| Crystal | Symmetry | Theory | Remark | Result |
|---|---|---|---|---|
| TiSnS4 | Imma, No. 74 | PET-MAD-S 1.6 (machine-learned potential) | - | unit cell volume 524.0 Å³; number of formula units Z 4; volume per atom 21.83 Å³ |
| CsGaTe2 | C2 | DFT-PBEsol | - | unit cell volume (16 atoms) 729.6 Å³; volume per atom 45.60 Å³ |
| Ag2In8As7Te3 | P1, No. 1 | DFT-r2SCAN | - | unit-cell volume 1188 Å³; number of formula units Z 2 |
| AlSbI6 | P-1 | DFT-PBE | - | unit cell volume 801.1 Å³; number of formula units Z 2; volume per atom 50.07 Å³ |
| La2MgGeO6 | R-3 | DFT-r2SCAN | - | cell volume V (hexagonal axes, 30 atoms) 351.9 Å³ |
| yttrium orthotantalate | P-4m2, No. 115 | DFT-PBE | - | cell volume V (Z = 1) 69.82 Å³ |
| Zr3Pd4Sb4 | I-42m | DFT-r2SCAN | - | volume of the conventional unit cell (22 atoms) 504.2 Å³ |
| PtSn3P2 | P1, No. 1 | DFT-PBEsol | - | unit cell volume (Z = 2) 270.9 Å³ |
| copper thiochromite | C2/m, No. 12 | DFT-PBE | not the ground state | volume of the conventional unit cell 214.6 Å³; number of atoms in the cell 14; volume per atom 15.33 Å³ |
| cesium trichlorochromate(II) | C2/m, No. 12 | MACE-MPA-0 (machine-learned potential) | not the ground state | volume of the conventional unit cell 602.5 Å³; number of atoms in the cell 20; volume per atom 30.12 Å³ |
| Pd5Zn4Al | P4/mmm, No. 123 | DFT-r2SCAN | - | unit cell volume (10 atoms) 139.7 Å³ |
| Hg3SeTe2 | Cm, No. 8 | DFT-HSE06 | - | unit-cell volume 401.0 Å³; number of formula units Z 2; volume per atom 33.42 Å³ |
| In2BiS | P4/mmm, No. 123 | DFT-PBEsol | - | cell volume V 104.5 Å³; number of formula units Z 1 |
| Hf3ZrC2 | R-3m | DFT-r2SCAN | - | unit-cell volume (hexagonal axes, 36 atoms) 595.8 Å³ |
| Y2Si | Cmcm, No. 63 | DFT-PBEsol | - | cell volume V (Z = 4) 298.3 Å³ |
| Cs3Au2I | Immm, No. 71 | MACE-MPA-0+D3(BJ) (machine-learned potential) | - | unit cell volume (12 atoms) 587.2 Å³ |